DFT results

- MoBO3 (R-3c), temperature: 300, mass of: Mo, mass: 69.7: Boltzmann equation in r2SCAN, with Mo's mass set to 69.7 mean width of the phonons, as a share of their frequency, at 300 K by the Boltzmann equation in r2SCAN, with one element's mass changed 0.64 %, share of the lattice thermal conductivity that is tunnelling between modes at 300 K by the Boltzmann equation in r2SCAN, with one element's mass changed 1.54 %, share of the heat-carrying phonons' scattering that is by four-phonon collisions at 300 K by the Boltzmann equation in r2SCAN, with one element's mass changed 3.7 %, free path beyond which half of the heat is carried at 300 K by the Boltzmann equation in r2SCAN, with one element's mass changed 77.5 nm
- Hf₃PdC (Cmcm, no. 63), temperature: 300, mass of: C, mass: 100.0: Boltzmann equation in r2SCAN, with C's mass set to 100 mean width of the phonons, as a share of their frequency, at 300 K by the Boltzmann equation in r2SCAN, with one element's mass changed 0.50 %, share of the lattice thermal conductivity that is tunnelling between modes at 300 K by the Boltzmann equation in r2SCAN, with one element's mass changed 1.20 %, share of the heat-carrying phonons' scattering that is by four-phonon collisions at 300 K by the Boltzmann equation in r2SCAN, with one element's mass changed 4.9 %, free path beyond which half of the heat is carried at 300 K by the Boltzmann equation in r2SCAN, with one element's mass changed 28.1 nm
- aluminate sodalite Ca₄Al₆O₁₂S, temperature: 300, mass of: Ca, mass: 87.6: Boltzmann equation in r2SCAN, with Ca's mass set to 87.6 mean width of the phonons, as a share of their frequency, at 300 K by the Boltzmann equation in r2SCAN, with one element's mass changed 1.87 %